Computed values

Q: What does DFT-r2SCAN give for YCo2GeB (I4mm)?
A: The PDOS(EF) of yttrium 4d orbitals per eV per atom of Y is 0.69, the PDOS(EF) of cobalt 3d orbitals per eV per atom of Co is 0.55, the PDOS(EF) of germanium 4s orbitals per eV per atom of Ge is 0.015, the PDOS(EF) of germanium 4p orbitals per eV per atom of Ge is 0.27 and the PDOS(EF) of boron 2p orbitals per eV per atom of B is 0.097.

Task: estimate the DFT-r2SCAN result for AuGa4Sr (Cmcm).
Answer: PDOS(EF) of strontium 4d orbitals per eV per atom of Sr 0.21, PDOS(EF) of gold 5d orbitals per eV per atom of Au 0.066, PDOS(EF) of gallium 4s orbitals per eV per atom of Ga 0.064 and PDOS(EF) of gallium 4p orbitals per eV per atom of Ga 0.21